Computed values

Ti2CrAg in P4/mmm
functional: MACE-MPA-0 (machine-learned potential)
remark: doubtful: it relaxed to a cell whose proportions differ from the given one's by over 8%
volume per atom: 15.6 A^3/atom

SnS2 in #166, at T = 300 K
functional: r²SCAN+rVV10
median phonon mean free path for heat conduction: 47 nm
median phonon group velocity (heat-carrying modes): 3.1 km/s
median relaxation time of heat-carrying phonons: 15 ps

NaLiAu2Pb2Te4 in #3, uniaxial strain ∥ [100]: -1%
functional: DD-r²SCANH
calculated direct band gap: 2.166 eV

Ag2Mo2O7 in #2, element: O, site: O2
functional: the Bethe-Salpeter equation for an X-ray absorption spectrum (on r²SCAN's bands)
remark: at one of O's 7 sites
BSE absorption cross-section at the first O K-edge peak: 3.18 Mb

Ta6MoW4Rh in #44
functional: HSE06 hybrid DFT
average DOS within approximately ±0.4 eV of the Fermi level: 0.445 states/eV per atom

half-Heusler TiPdGe
functional: r2SCAN meta-GGA
net magnetic moment μ: 0.00 μB/atom

SbAsS3 in #62
functional: r²SCAN+rVV10
electron effective mass along b: 0.23 m₀
electron effective mass along c: 0.62 m₀
electron effective mass along a: 0.65 m₀

Ca5Au4 in #14
functional: r2SCAN meta-GGA
E_f: -0.80 eV/atom